{"formula": "Cd1 Cl1 O3 V1", "sg": "Pnma", "case": "300 K", "xc": "r2SCAN", "median speed of heat-carrying phonons along the lowest-κ direction [km/s]": 1.7, "median lifetime of heat-carrying phonons along the direction of lowest thermal conductivity [ps]": 9.3}
{"formula": "Ca1 Mg9 Zn3", "sg": "C2/m", "xc": "r2SCAN", "electron population outside the atomic regions per formula unit": 0.39}